compound; space group; functional; Curie temperature [K]; mean field temperature [K]; Curie Weiss temperature [K]; magnon bandwidth [meV]
Cs₃NaHg₂F₉; P3̄m1; r²SCAN; 116; 299; 270; 1260